compound & symmetry & system & method & remark & result \\
\hline
magnesium boron nitride & P4/mmm & (211) face, terminated by a half-occupied layer of Mg over Mg and N, from the bulk band edges & r2SCAN & - & E$_{vac}$ − E$_{CBM}$ 2.7 eV \\
Fe$_{3}$CrV$_{4}$O$_{16}$ & C2 & - & r²SCAN+U & - & enthalpy of formation -2.1 eV atom⁻¹ \\
Mg$_{5}$ZnO$_{6}$ & C2/m & - & r2SCAN & - & magnetic moment per atom 0.0 μB/atom \\
InGa3P2As2 & Pm & on the lattice of InGa3P2Sb2 & PET-OMat-S (machine-learned potential) & without LO-TO splitting & highest optical phonon frequency at Γ 280 cm-1 \\
NaPr$_{2}$OsO$_{6}$ & P2$_{1}$/c & - & r2SCAN & - & average on-site force constant of Na 97 N/m; average on-site force constant of Pr 192 N/m; average on-site force constant of Os 639 N/m; average on-site force constant of O 186 N/m \\
CaB$_{4}$S$_{7}$ & Pmn2$_{1}$ & point defect F$_\text{S}$, 4b (0.12, 0.33, 0.47) & r²SCAN with HSE06 band edges & - & (+/0) defect level above the top of the valence band 2.79 eV; (+/0) defect level below the bottom of the conduction band 0.98 eV; (0/-) defect level above the top of the valence band 3.01 eV; (0/-) defect level below the bottom of the conduction band 0.76 eV \\
LaAg$_{2}$Au$_{2}$ & I4/mmm & - & r2SCAN & - & reflectance at 450 nm 45 %; reflectance at 550 nm 57 %; reflectance at 633 nm 58 %; reflectance at 650 nm 56 % \\
In2AlAs3 & I-4m2 & In vacancy, in the growth that favours it most & r²SCAN+rVV10 with HSE06 band edges & further charges may be stable & defect formation energy at the valence band maximum (q = +1) 1.68 eV; defect formation energy at the valence band maximum (q = 0) 2.54 eV; defect formation energy at the valence band maximum (q = -1) 3.15 eV; defect formation energy at the valence band maximum (q = -2) 4.06 eV; defect formation energy at the valence band maximum (q = -3) 4.81 eV \\